DFT results

Q: What does r2SCAN+rVV10 give for Cs₂PbZn₂Se₄ in C2/m, monoclinic?
A: The zz component of the Zn electric-field-gradient tensor in its principal axis system is -3.74 ×10²¹ V/m², the electric field gradient asymmetry η at the zinc nucleus is 0.46, the unsigned quadrupole coupling constant (QCC) of Zn is 11.0 MHz and the highest nuclear quadrupole resonance frequency of zinc is 3.19 MHz.

Task: estimate the DFT-r2SCAN result for BaAl2Si2 in Pnma.
Answer: zz component of the Ba electric-field-gradient tensor in its principal axis system -3.40 ×10²¹ V/m², electric field gradient asymmetry η at the barium nucleus 0.69, unsigned quadrupole coupling constant (QCC) of Ba 19.4 MHz and highest nuclear quadrupole resonance frequency of barium 10.4 MHz

Q: What does DFT-r2SCAN give for Rb₃Pt₂O₄ in Cmcm, orthorhombic?
A: The zz component of the O electric-field-gradient tensor in its principal axis system is -7.15 ×10²¹ V/m², the electric field gradient asymmetry η at the oxygen nucleus is 0.82, the unsigned quadrupole coupling constant (QCC) of O is 4.43 MHz and the highest nuclear quadrupole resonance frequency of oxygen is 1.21 MHz.

Q: What does DFT-r2SCAN give for Sr₂Cu₂TeSeF₂ in P4mm, tetragonal?
A: The zz component of the Cu electric-field-gradient tensor in its principal axis system is 0.59 ×10²¹ V/m², the electric field gradient asymmetry η at the copper nucleus is 0.39, the unsigned quadrupole coupling constant (QCC) of Cu is 3.15 MHz, the highest nuclear quadrupole resonance frequency of copper is 1.61 MHz, the zz component of the Te electric-field-gradient tensor in its principal axis system is 7.82 ×10²¹ V/m² and the electric field gradient asymmetry η at the tellurium nucleus is 0.00.

Q: What does DFT-r2SCAN give for Y₂PdIn₃ in Pmm2, orthorhombic?
A: The zz component of the Pd electric-field-gradient tensor in its principal axis system is 12.2 ×10²¹ V/m², the electric field gradient asymmetry η at the palladium nucleus is 0.30, the unsigned quadrupole coupling constant (QCC) of Pd is 194 MHz and the highest nuclear quadrupole resonance frequency of palladium is 57.3 MHz.

Q: What does r2SCAN+U give for Tl-2201 (Tl₂Ba₂CuO₆) in I4/mmm, tetragonal?
A: The zz component of the Cu electric-field-gradient tensor in its principal axis system is -4.32 ×10²¹ V/m², the electric field gradient asymmetry η at the copper nucleus is 0.00, the unsigned quadrupole coupling constant (QCC) of Cu is 23.0 MHz and the highest nuclear quadrupole resonance frequency of copper is 11.5 MHz.

Q: What does r2SCAN+rVV10 give for HfP2S6 in Fdd2?
A: The zz component of the Hf electric-field-gradient tensor in its principal axis system is -6.35 ×10²¹ V/m², the electric field gradient asymmetry η at the hafnium nucleus is 0.76, the unsigned quadrupole coupling constant (QCC) of Hf is 517 MHz, the highest nuclear quadrupole resonance frequency of hafnium is 104 MHz, the zz component of the P electric-field-gradient tensor in its principal axis system is 0.56 ×10²¹ V/m² and the electric field gradient asymmetry η at the phosphorus nucleus is 0.89.

Q: What does r2SCAN+rVV10 give for SnSe₃ in P2₁/m, monoclinic?
A: The zz component of the Sn electric-field-gradient tensor in its principal axis system is -2.89 ×10²¹ V/m² and the electric field gradient asymmetry η at the tin nucleus is 0.89.

Task: estimate the DFT-r2SCAN result for Ag₂GeTeO₆ in R3, rhombohedral.
Answer: zz component of the Ge electric-field-gradient tensor in its principal axis system 1.34 ×10²¹ V/m², electric field gradient asymmetry η at the germanium nucleus 0.00, unsigned quadrupole coupling constant (QCC) of Ge 6.36 MHz, highest nuclear quadrupole resonance frequency of germanium 1.06 MHz, zz component of the Te electric-field-gradient tensor in its principal axis system 3.37 ×10²¹ V/m² and electric field gradient asymmetry η at the tellurium nucleus 0.00

Q: What does DFT-r2SCAN give for Zr3Fe2Zn3 in P-62m?
A: The zz component of the Zn electric-field-gradient tensor in its principal axis system is 4.38 ×10²¹ V/m², the electric field gradient asymmetry η at the zinc nucleus is 0.92, the unsigned quadrupole coupling constant (QCC) of Zn is 12.9 MHz and the highest nuclear quadrupole resonance frequency of zinc is 3.46 MHz.

Task: estimate the DFT-r2SCAN result for 6H-perovskite Ba₃YIr₂O₉.
Answer: zz component of the Y electric-field-gradient tensor in its principal axis system 0.72 ×10²¹ V/m² and electric field gradient asymmetry η at the yttrium nucleus 0.00

Task: estimate the DFT-r2SCAN result for shandite-type Pd₃Pb₂S₂.
Answer: zz component of the S electric-field-gradient tensor in its principal axis system 0.40 ×10²¹ V/m², electric field gradient asymmetry η at the sulfur nucleus 0.00, unsigned quadrupole coupling constant (QCC) of S 0.665 MHz and highest nuclear quadrupole resonance frequency of sulfur 0.333 MHz

Q: What does DFT-r2SCAN give for Sc2Fe3Ru in R-3m?
A: The zz component of the Sc electric-field-gradient tensor in its principal axis system is 0.29 ×10²¹ V/m², the electric field gradient asymmetry η at the scandium nucleus is 0.00, the unsigned quadrupole coupling constant (QCC) of Sc is 1.54 MHz, the highest nuclear quadrupole resonance frequency of scandium is 0.330 MHz, the zz component of the Fe electric-field-gradient tensor in its principal axis system is -5.64 ×10²¹ V/m² and the electric field gradient asymmetry η at the iron nucleus is 0.01.

Task: estimate the DFT-r2SCAN result for Ac₂Au₃Al₄Ge in P4̄m2, tetragonal.
Answer: zz component of the Ac electric-field-gradient tensor in its principal axis system -13.1 ×10²¹ V/m², electric field gradient asymmetry η at the actinium nucleus 0.82, zz component of the Ge electric-field-gradient tensor in its principal axis system -13.0 ×10²¹ V/m², electric field gradient asymmetry η at the germanium nucleus 0.00, unsigned quadrupole coupling constant (QCC) of Ge 61.7 MHz and highest nuclear quadrupole resonance frequency of germanium 10.3 MHz

Task: estimate the DFT-r2SCAN result for Mn₆Ru₆Ga₃Ge in R3̄m, rhombohedral.
Answer: zz component of the Ge electric-field-gradient tensor in its principal axis system 0.65 ×10²¹ V/m², electric field gradient asymmetry η at the germanium nucleus 0.00, unsigned quadrupole coupling constant (QCC) of Ge 3.09 MHz and highest nuclear quadrupole resonance frequency of germanium 0.515 MHz

Task: estimate the DFT-r2SCAN result for LaRhSn3 in P2/m.
Answer: zz component of the La electric-field-gradient tensor in its principal axis system 4.44 ×10²¹ V/m², electric field gradient asymmetry η at the lanthanum nucleus 0.63, unsigned quadrupole coupling constant (QCC) of La 22.1 MHz, highest nuclear quadrupole resonance frequency of lanthanum 4.54 MHz, zz component of the Rh electric-field-gradient tensor in its principal axis system -3.03 ×10²¹ V/m² and electric field gradient asymmetry η at the rhodium nucleus 0.13

Task: estimate the DFT-r2SCAN result for Fe₃Ni₆Zn in P2₁/m, monoclinic.
Answer: zz component of the Zn electric-field-gradient tensor in its principal axis system -0.67 ×10²¹ V/m², electric field gradient asymmetry η at the zinc nucleus 0.92, unsigned quadrupole coupling constant (QCC) of Zn 1.97 MHz and highest nuclear quadrupole resonance frequency of zinc 0.529 MHz

Q: What does DFT-r2SCAN give for TlCaP₃O₉ in P6̄c2, hexagonal?
A: The zz component of the P electric-field-gradient tensor in its principal axis system is -7.64 ×10²¹ V/m² and the electric field gradient asymmetry η at the phosphorus nucleus is 0.87.

Task: estimate the DFT-r2SCAN result for Ca₂(SO₃)₂·H₂O in Pbcn, orthorhombic.
Answer: zz component of the Ca electric-field-gradient tensor in its principal axis system 1.46 ×10²¹ V/m², electric field gradient asymmetry η at the calcium nucleus 0.57, unsigned quadrupole coupling constant (QCC) of Ca 1.44 MHz, highest nuclear quadrupole resonance frequency of calcium 0.298 MHz, zz component of the H electric-field-gradient tensor in its principal axis system 3.50 ×10²¹ V/m² and electric field gradient asymmetry η at the hydrogen nucleus 0.12

Q: What does DFT-r2SCAN give for In₅Ga₄Sn₂ in C2/m, monoclinic?
A: The zz component of the Sn electric-field-gradient tensor in its principal axis system is -5.74 ×10²¹ V/m² and the electric field gradient asymmetry η at the tin nucleus is 0.33.

Q: What does r2SCAN+rVV10 give for KTl₂TaCl₈ in P1̄, triclinic?
A: The zz component of the Ta electric-field-gradient tensor in its principal axis system is -12.0 ×10²¹ V/m², the electric field gradient asymmetry η at the tantalum nucleus is 0.24, the unsigned quadrupole coupling constant (QCC) of Ta is 921 MHz and the highest nuclear quadrupole resonance frequency of tantalum is 196 MHz.

Q: What does r2SCAN+rVV10 give for Zn₂BrCl₃ in Pmm2, orthorhombic?
A: The zz component of the Br electric-field-gradient tensor in its principal axis system is -28.2 ×10²¹ V/m², the electric field gradient asymmetry η at the bromine nucleus is 0.39, the unsigned quadrupole coupling constant (QCC) of Br is 210 MHz and the highest nuclear quadrupole resonance frequency of bromine is 108 MHz.

Task: estimate the DFT-r2SCAN result for Y₂MgZn₂ in Cmmm, orthorhombic.
Answer: zz component of the Y electric-field-gradient tensor in its principal axis system -2.50 ×10²¹ V/m², electric field gradient asymmetry η at the yttrium nucleus 0.90, zz component of the Mg electric-field-gradient tensor in its principal axis system -0.84 ×10²¹ V/m², electric field gradient asymmetry η at the magnesium nucleus 0.84, unsigned quadrupole coupling constant (QCC) of Mg 4.04 MHz and highest nuclear quadrupole resonance frequency of magnesium 1.10 MHz

Task: estimate the DFT-r2SCAN result for Ru₂InSn in P4/mmm, tetragonal.
Answer: zz component of the Ru electric-field-gradient tensor in its principal axis system -0.14 ×10²¹ V/m², electric field gradient asymmetry η at the ruthenium nucleus 0.00, unsigned quadrupole coupling constant (QCC) of Ru 1.54 MHz, highest nuclear quadrupole resonance frequency of ruthenium 0.461 MHz, zz component of the In electric-field-gradient tensor in its principal axis system 1.70 ×10²¹ V/m² and electric field gradient asymmetry η at the indium nucleus 0.00